NH4(HF)4F [I41/a] | r2SCAN+rVV10 | entropy of lattice vibrations at 50 K 28 J/(mol K) | entropy of lattice vibrations at 100 K 78 J/(mol K) | entropy of lattice vibrations at 200 K 162 J/(mol K) | entropy of lattice vibrations at 298 K 227 J/(mol K) | entropy of lattice vibrations at 600 K 370 J/(mol K) | entropy of lattice vibrations at 1000 K 497 J/(mol K)
Ta4AlC3 MAX phase | r2SCAN | hull distance 4 meV atom⁻¹ | cohesive energy 7.94 eV atom⁻¹ | DOS at the Fermi level 0.35 per eV per atom | Sommerfeld parameter γ from the bare DOS at EF 6.64 mJ/(mol K²) | calculated density 12.78 g/cm³ | energy of formation including the spin-orbit interaction -0.655 eV atom⁻¹; vs experiment: density = 13.2 g/cm³ (β, 413 MAX phase)
V6O13 [Cm] | r2SCAN+U | hull distance 0.0 meV atom⁻¹ | DOS at the Fermi level 0.06 per eV per atom | Sommerfeld parameter γ from the bare DOS at EF 2.9 mJ/(mol K²) | calculated density 3.92 g/cm³; vs experiment: V6O13 (C2/m): density = 3.91 g/cm³
TaNbAs2P2 [Cm] | PET-OMAD-S (machine-learned potential) | frequency of the lowest Γ-point optical mode (negative values denote imaginary frequencies) 130.1 cm^-1 | mean linear thermal expansivity at 300 K 6.399 ×10⁻⁶ K⁻¹ | Grüneisen parameter at 300 K 1.189 | isobaric heat capacity at 300 K 136.38 J/(mol K) | standard entropy at 298.15 K 160.80 J/(mol K)
η′-Cu6Sn5 | r2SCAN | electronic contribution to the heat capacity 2 J/(mol K)
Ta2NbTe6 [C2/m] | r2SCAN+rVV10, harmonic, at constant volume | harmonic heat capacity CV at 298 K (r2SCAN) 216.0 J/(mol K)
Ca2TaPt3Si4 [P-4m2] | r2SCAN | hull distance 72 meV atom⁻¹ | cohesive energy 5.66 eV atom⁻¹ | DOS at the Fermi level 0.39 per eV per atom | Sommerfeld parameter γ from the bare DOS at EF 9.1 mJ/(mol K²) | calculated density 8.90 g/cm³ | energy of formation including the spin-orbit interaction -0.871 eV atom⁻¹
Ta3InC2 [P63/mmc] | r2SCAN | hull distance 25 meV atom⁻¹ | cohesive energy 7.48 eV atom⁻¹ | DOS at the Fermi level 0.11 per eV per atom | Sommerfeld parameter γ from the bare DOS at EF 1.50 mJ/(mol K²) | calculated density 13.51 g/cm³ | energy of formation including the spin-orbit interaction -0.567 eV atom⁻¹
CsGdMo2O8 [P2/c] | r2SCAN | heat capacity Cv at 50 K 65 J/(mol K) | heat capacity Cv at 100 K 125 J/(mol K) | heat capacity Cv at 200 K 192 J/(mol K) | heat capacity Cv at 298 K 229 J/(mol K) | heat capacity Cv at 600 K 274 J/(mol K) | heat capacity Cv at 1000 K 289 J/(mol K)
NbTaCo10 [P312], P = 1.5 GPa | PBEsol+DMFT | Sommerfeld coefficient γ 96.10 mJ/(mol K²)
half-Heusler ScPdBi | r2SCAN | frequency of the lowest Γ-point optical mode (negative values denote imaginary frequencies) 147.9 cm^-1 | mean linear thermal expansivity at 300 K 10.67 ×10⁻⁶ K⁻¹ | Grüneisen parameter at 300 K 1.762 | isobaric heat capacity at 300 K 72.96 J/(mol K) | standard entropy at 298.15 K 113.25 J/(mol K)
MoZrSeTe3 [P3m1] | PBEsol+DMFT | Sommerfeld coefficient γ 2.526 mJ/(mol K²)
Os [P63/mmc] | PBEsol | mean linear thermal expansivity at 300 K 4.699 ×10⁻⁶ K⁻¹ | Grüneisen parameter at 300 K 2.186 | isobaric heat capacity at 300 K 24.22 J/(mol K) | standard entropy at 298.15 K 31.86 J/(mol K); vs experiment: linear thermal expansion coefficient = 4.57 10⁻⁶/K (hcp), Grüneisen parameter = 2 (close-packed), heat capacity = 24.7 J/(mol K) (hexagonal, 298 K), standard entropy = 32.6 J/(mol K) (hcp, 298 K)
BiIn2GaS6 [P21/m] | r2SCAN+rVV10 | entropy of lattice vibrations at 50 K 43 J/(mol K) | entropy of lattice vibrations at 100 K 114 J/(mol K) | entropy of lattice vibrations at 200 K 236 J/(mol K) | entropy of lattice vibrations at 298 K 323 J/(mol K) | entropy of lattice vibrations at 600 K 490 J/(mol K) | entropy of lattice vibrations at 1000 K 615 J/(mol K)
La2ScPd3Ge4 [P-4m2] | r2SCAN | hull distance 55 meV atom⁻¹ | cohesive energy 4.88 eV atom⁻¹ | DOS at the Fermi level 0.39 per eV per atom | Sommerfeld parameter γ from the bare DOS at EF 9.2 mJ/(mol K²) | calculated density 7.58 g/cm³
K2NaMgF6 [Fm-3m] | r2SCAN | hull distance 64 meV atom⁻¹ | cohesive energy 3.91 eV atom⁻¹ | DOS at the Fermi level 0.81 per eV per atom | Sommerfeld parameter γ from the bare DOS at EF 19.1 mJ/(mol K²) | calculated density 2.78 g/cm³